orthorhombic Ag₃PdF₈ [C222] | HSE06 | calculated gap of one spin 1.43 eV
cubic Cu₃TiS₄ [P-43m] | HSE06 | calculated gap of one spin 2.11 eV
Li3CrU3S8 [R-3m] | HSE06 | calculated gap of one spin 3.25 eV
trigonal Cm₂SiAt₂ [P-3m1] | HSE06 | calculated gap of one spin 1.10 eV
tetragonal RaCe₂Mn₂O₇ [I4/mmm] | HSE06 | calculated gap of one spin 4.36 eV
trigonal Ba₃AlSn₂O₉ [P-3m1] | HSE06 | calculated gap of one spin 3.77 eV
orthorhombic Sr₃Ni₂CmO₈ [Amm2] | HSE06 | calculated gap of one spin 2.94 eV
cubic Mn₅S₈ [F-43m] | HSE06 | calculated gap of one spin 1.89 eV
Ra2LuCmO6 [Fm-3m] | HSE06 | calculated gap of one spin 5.48 eV
CoMn2FeN4 [I-4] | HSE06 | calculated gap of one spin 2.08 eV
cubic Cs₄NaCd₃F₁₂ [Im-3m] | HSE06 | calculated gap of one spin 6.64 eV
tetragonal LaCm₄N₅ [I4] | HSE06 | calculated gap of one spin 1.78 eV